{"compound": "hexagonal Na₄CTe₆O", "space_group": "P-62m, #189", "method": "DFT (PBE)", "unit-cell volume [Å³]": 354.9, "number of formula units Z": 1}
{"compound": "chalcopyrite CdGeP₂", "method": "DFT (PBEsol)", "unit-cell volume [Å³]": 354.6, "number of atoms in the cell": 16}
{"compound": "tetragonal LaRu₂Ge₂", "space_group": "I4/mmm, #139", "method": "DFT (r2SCAN)", "unit-cell volume [Å³]": 188.2, "number of atoms in the cell": 10}
{"compound": "tetragonal ScRhInAl₄", "space_group": "P4/mmm, #123", "method": "DFT (r2SCAN)", "unit-cell volume [Å³]": 124.2, "number of formula units Z": 1}
{"compound": "orthorhombic MnAsO₃", "space_group": "Pnma, #62", "method": "r²SCAN+U", "unit-cell volume [Å³]": 544.0, "number of formula units Z": 8, "volume per atom [Å³]": 13.60}
{"compound": "cubic LiZrPtAl", "space_group": "F-43m, #216", "method": "DFT (r2SCAN)", "unit-cell volume [Å³]": 253.8, "number of atoms in the cell": 16}
{"compound": "tetragonal VO₂", "space_group": "I4₁/amd, #141", "method": "DFT (PBEsol)", "unit-cell volume (12 atoms) [Å³]": 127.5, "volume per atom [Å³]": 10.62}
{"compound": "cubic CaNi₇O₁₂", "space_group": "Im-3, #204", "method": "DFT (r2SCAN)", "unit-cell volume [Å³]": 360.4, "number of atoms in the cell": 40}
{"compound": "orthorhombic HfSnSe₄", "space_group": "Cmmm, #65", "method": "rSCAN", "unit-cell volume [Å³]": 319.2, "number of formula units Z": 2}
{"compound": "rhombohedral Li₅NCl₂", "space_group": "R-3m, #166", "method": "DFT (PBEsol)", "unit-cell volume (hexagonal axes) [Å³]": 319.2, "number of atoms in the cell": 24, "volume per atom [Å³]": 13.30}
{"compound": "Sr4Zr2SnPbO12", "space_group": "P4/m", "method": "SevenNet-0 (machine-learned potential)", "unit-cell volume [Å³]": 289.4, "number of atoms in the cell": 20}
{"compound": "C14 PrMn2", "space_group": "P63/mmc", "method": "DFT (r2SCAN)", "unit-cell volume [Å³]": 261.5, "number of atoms in the cell": 12}
{"compound": "cubic InN", "method": "DFT (r2SCAN)", "unit-cell volume [Å³]": 124.9, "number of atoms in the cell": 8, "volume per atom [Å³]": 15.62}
{"compound": "SnAl2SiO6", "space_group": "R3", "method": "MACE-MPA-0 (machine-learned potential)", "unit-cell volume (hexagonal axes) [Å³]": 306.3, "number of atoms in the cell": 30}
{"compound": "rock salt LaS", "method": "DFT (LDA)", "unit-cell volume [Å³]": 192.2, "number of atoms in the cell": 8, "volume per atom [Å³]": 24.03}
{"compound": "La3Mg4Y", "space_group": "P4/mmm", "method": "DFT (PBEsol)", "unit-cell volume (Z = 1) [Å³]": 231.8}
{"compound": "monoclinic CdAl₂SiP₄", "space_group": "Pc, #7", "method": "r²SCAN+rVV10", "unit-cell volume [Å³]": 331.7, "number of formula units Z": 2}
{"compound": "Ti2SnSiO8", "space_group": "I-4m2", "method": "DFT (r2SCAN)", "unit-cell volume (24 atoms) [Å³]": 259.0}
{"compound": "cubic Zn₃Ge₂Sb₄", "space_group": "P-43m, #215", "method": "r²SCAN+D4", "unit-cell volume [Å³]": 242.5, "number of formula units Z": 1}
{"compound": "tetragonal Mg₂SnSiP₄", "space_group": "I-4, #82", "method": "rVV10", "unit-cell volume [Å³]": 375.2, "number of formula units Z": 2}
{"compound": "Na2CuF4", "space_group": "P21/c", "method": "DFT (r2SCAN)", "unit-cell volume [Å³]": 176.7, "number of atoms in the cell": 14}
{"compound": "triclinic InAs₇O₁₂", "space_group": "P1, #1", "method": "rev-vdW-DF2", "unit-cell volume [Å³]": 293.5, "number of formula units Z": 1}
{"compound": "Sr2BiSbO2S3", "space_group": "P1", "method": "MACE-MPA-0 (machine-learned potential)", "unit-cell volume [Å³]": 206.6, "number of formula units Z": 1, "volume per atom [Å³]": 22.96}
{"compound": "triclinic Sc₄SiGe₃O₁₄", "space_group": "P1, #1", "method": "SevenNet-0 (machine-learned potential)", "unit-cell volume [Å³]": 273.9, "number of atoms in the cell": 22}